Task: estimate the PBEsol result for a lithium substitutional on palladium in Ca-Pt-Pd compound Ca2PtPd (Fm-3m, #225) (1/8 substitution).
Answer: density of states within about 0.4 eV of the Fermi energy 0.292 states/eV per atom

Q: What does HSE06 give for Sb substituting for Cr in Cr (Im-3m) (1 in 32)?
A: The density of states within about 0.4 eV of the Fermi energy is 0.395 states/eV per atom.

Task: estimate the HSE06 result for a neutral nitrogen interstitial in MgRhSi2 (magnesium rhodium silicide) (Cmcm, #63) (32-atom host supercell).
Answer: density of states within about 0.4 eV of the Fermi energy 0.207 states/eV per atom

Task: estimate the MS-B86bl result for FeAu9Zn2 (P4/mmm).
Answer: density of states within about 0.4 eV of the Fermi energy 0.445 states/eV per atom, degree of spin polarisation around EF -23.48 % and largest single-site spin moment (m_max) 3.125 Bohr magnetons

Q: What does PBEsol give for the Cr-Ga compound CrGa (Pm-3m, #221) (-1.6% uniaxial strain parallel to [111])?
A: The density of states within about 0.4 eV of the Fermi energy is 0.938 states/eV per atom, the largest single-site spin moment (m_max) is 2.567 Bohr magnetons, the E_strain is 2.359 meV atom⁻¹ and the σ (uniaxial, tension positive) is -3.434 GPa.

Task: estimate the AM05 result for the Ta-Nb-Ni-Al compound TaNb2Ni2Al7 (Cm, #8) (at 16 GPa).
Answer: density of states within about 0.4 eV of the Fermi energy 0.556 states/eV per atom

Task: estimate the WC result for a copper substitutional on palladium (site 4 of 4) in Y-Pd-Au compound Y3Pd8Au (Cm, #8) (1/24 substitution) (remark: doubtful: the cells may differ in a second way, such as a distortion that only some of them made, so their differences needn't come from the stated change).
Answer: density of states within about 0.4 eV of the Fermi energy 0.460 states/eV per atom

Task: estimate the r²SCAN-L result for the Ta-Ir-Al compound Ta2IrAl3 (P6_3/mmc, #194) (at 4 GPa).
Answer: density of states within about 0.4 eV of the Fermi energy 0.515 states/eV per atom